BaIr2Al2 (space group P4/nmm)
functional: r²SCAN
electric field gradient Vzz at Ba: -5.22 ×10²¹ V/m²
EFG asymmetry (Ba): 0.00
Ba quadrupolar coupling magnitude: 29.8 MHz
highest zero-field quadrupole resonance frequency of the Ba nuclei: 14.9 MHz

NaCu2MnBr6 (space group C2/c)
functional: r²SCAN+U+rVV10
⟨q_Bader⟩(Na): 0.86 e
⟨q_Bader⟩(Cu): 0.70 e
⟨q_Bader⟩(Mn): 1.36 e
⟨q_Bader⟩(Br): -0.60 e

Fm-3m NaBr(100) deposited on Fm-3m SnF3(100)
functional: r²SCAN+rVV10
work of interfacial separation: 0.348 J/m2
smallest cross-interface atomic separation: 2.19 Å
interfacial dipole: -0.387 eV

AlVO4 (space group P63mc)
functional: r²SCAN
remark: has imaginary modes
ion-clamped dielectric constant: 2.44
optical refractive index: 1.56
optical birefringence: 0.004
reflectance R (hν < Eg): 0.048
electronic polarizability αe: 9.74 Å³ per formula unit
maximum polar-mode LO frequency ωLO: 1083 cm^-1

BiSe2 (space group C2/m, monoclinic), hole-type charge carriers
functional: HSE06 with spin–orbit coupling
maximum power factor divided by relaxation time at 300 K with a Seebeck coefficient magnitude of at least 100 μV/K: 8.1 ×10¹⁰ W/(m K² s)

NaFe3(SO4)2(OH)6 (space group C2, monoclinic)
functional: r²SCAN+U
elastic constant C46: 4.1 GPa

Na2AlH5 (space group P4/mmm, tetragonal), +2.4% equibiaxial strain in (110)
functional: PBEsol
volume per atom: 12.3 Å^3/atom

Nb2O5 (space group C2)
functional: r²SCAN
upper bound on the polarization switching barrier: 86.6 meV per atom
upper bound to the double-well depth of the polar distortion: -287 meV per atom
E_nonpolar − E_polar: 86.6 meV per atom